r2SCAN gives Sr3GaGe3 (Imm2) a cell volume V of 381.4 Å³, a number of atoms in the cell of 14 and a volume per atom of 27.24 Å³. r2SCAN predicts that hexagonal MnPtGa has a conventional cell volume (Z = 2) of 90.54 Å³.